Calculated properties

[PBE0-1/3] orthorhombic Ca2BiScS5 (Cmc2_1, no. 36), pressure: 6 GPa: calculated band gap = 3.89 eV
[HSE06] 3C-carborundum (F-43m, no. 216), complex of P substituting for Si and a C vacancy defect: binding energy (positive if they attract) (P_Si(+1) + v_C(+2) → P_Si–v_C(+3)) = -0.93 eV, binding energy (positive if they attract) (P_Si(+1) + v_C(+1) → P_Si–v_C(+2)) = 0.14 eV, binding energy (positive if they attract) (P_Si(+1) + v_C(0) → P_Si–v_C(+1)) = 0.87 eV, binding energy (positive if they attract) (P_Si(+1) + v_C(0) + e⁻ → P_Si–v_C(0)) = 0.99 eV
[r2SCAN] orthorhombic Sr3Rh3Sn (Cmcm, no. 63): interband ε2 (3 eV) = 10, interband ε2 (5 eV) = 3.5
[r²SCAN+rVV10 with HSE06 band edges] 3R-molybdenum sulfoselenide (R3m, no. 160), Mo vacancy defect, under the most favorable growth conditions for the defect (remark: further charges may be stable): formation energy with Fermi level at valence band top (charge +2) = 5.00 eV, formation energy with Fermi level at valence band top (charge +1) = 4.56 eV, formation energy with Fermi level at valence band top (charge 0) = 4.23 eV, formation energy with Fermi level at valence band top (charge -1) = 4.58 eV, formation energy with Fermi level at valence band top (charge -2) = 5.34 eV, formation energy with Fermi level at valence band top (charge -3) = 6.49 eV